Computed values

Hg2InNbF6 in R3, no. 146 by DFT-r2SCAN → unit-cell volume (hexagonal axes, 30 atoms) 594.6 Å³
Ti3HgN in Pm-3m, no. 221 by DFT-r2SCAN → unit cell volume (Z = 1) 71.95 Å³
InAl3N3As in Cm, no. 8 by DFT-PBEsol → unit cell volume (Z = 2) 262.2 Å³, volume per atom 16.38 Å³
HfMoN2 in P-6m2 by PET-OMAD-S (machine-learned potential) → unit cell volume (Z = 1) 42.65 Å³, volume per atom 10.66 Å³
Rb2SeF6 in P-3m1, no. 164 by DFT-r2SCAN → unit cell volume (Z = 1) 148.9 Å³
Pb3SSe2 in Immm by SevenNet-0 (machine-learned potential) → volume of the unit cell (12 atoms) 348.9 Å³
LaZnCu4 in F-43m by vdW-DF3-opt1 → volume of the conventional unit cell (24 atoms) 367.4 Å³
Ti6Rh2Al in C2/m by DFT-r2SCAN → unit cell volume (18 atoms) 282.4 Å³
MnFe in P4/nmm, no. 129 by MEAM (force field) → unit cell volume (Z = 2) 48.09 Å³
CdHfZn4 in P6/mmm, no. 191 by DFT-PBEsol → conventional cell volume 97.62 Å³, number of formula units Z 1
MgGeP2 in I-42d by r²SCAN+D3(BJ) → cell volume (Z = 4) 347.7 Å³
CaAu5Zn in I-4m2, no. 119 by DFT-PBEsol → unit-cell volume (14 atoms) 258.0 Å³
rock-salt LaS in Fm-3m by DFT-PBEsol → volume of the unit cell (8 atoms) 198.6 Å³
PdSe in F-43m, no. 216 by SevenNet-l3i5 (machine-learned potential) → volume of the unit cell 182.8 Å³, number of atoms in the cell 8
Pb2Ir2O5 in P4/mmm, no. 123 by DFT-PBEsol → cell volume V 123.5 Å³, number of formula units Z 1
HfZr16Si7 in I422, no. 97 by DFT-r2SCAN → unit cell volume (Z = 2) 953.8 Å³
RbLiH2Br2Cl2 in P1, no. 1 by PET-MAD-S 1.6 (machine-learned potential) → unit cell volume (16 atoms) 408.3 Å³
MoAl12 in Im-3, no. 204 by DFT-r2SCAN → unit cell volume 428.0 Å³, number of atoms in the cell 26
Fe5GaAl4 in P4/mmm by SevenNet-l3i5 (machine-learned potential) → cell volume 119.1 Å³, number of formula units Z 1
YAl2N3 in P3m1 by MACE-MPA-0 (machine-learned potential) → volume of the conventional unit cell (6 atoms) 78.80 Å³
RuMo2IrSi8 in Cmmm, no. 65 by DFT-PBEsol → volume of the conventional unit cell 360.7 Å³, number of atoms in the cell 24, volume per atom 15.03 Å³
LiAuH2 in R-3m by DFT-PBEsol → cell volume V (hexagonal axes) 120.6 Å³, number of formula units Z 3, volume per atom 10.05 Å³
AgCuS in P6_3/mmc, no. 194 by DFT-r2SCAN → volume of the unit cell (6 atoms) 99.03 Å³
MgScPd6 in P4/mmm, no. 123 by DFT-r2SCAN → conventional cell volume (8 atoms) 123.6 Å³
In4Ga4SSe7 in P3m1, no. 156 by PBE+D3(BJ) → unit-cell volume 424.8 Å³, number of atoms in the cell 16
Sr2Pt2Sb3As in Amm2, no. 38 by PET-OMat-S (machine-learned potential) → cell volume V (16 atoms) 419.3 Å³
PdAg8 in I4/mmm, no. 139 by EAM (force field) → unit cell volume (18 atoms) 302.1 Å³
PbTaNbV2O11 in R3m, no. 160 by DFT-PBEsol → unit cell volume (hexagonal axes) 723.5 Å³, number of atoms in the cell 48
LuAu4Sn in P6/mmm, no. 191 by DFT-HSE06 → cell volume (6 atoms) 122.1 Å³
C5H5FBrN in P2_1/m, no. 11 by HSE06+D3 → conventional cell volume 325.5 Å³, number of atoms in the cell 26
FePd6Zn5 in C2/m, no. 12 by PET-OMat-S (machine-learned potential) → cell volume (24 atoms) 345.5 Å³
In3GaP2As2 in Amm2, no. 38 by PET-MAD-S 1.6 (machine-learned potential) → volume of the conventional unit cell (16 atoms) 410.5 Å³